DFT results

At the r2SCAN level, CsKGa2H8 [R-3] shows a hull distance of 14 meV/atom, a cohesive energy of 2.41 eV atom⁻¹ and a density ρ of 2.40 g/cm3.
According to r2SCAN, BaCu2GaS4 [I-42m, #121] (remark: doubtful) has an electron-phonon resistivity at 300 K of 144.7 μΩ cm.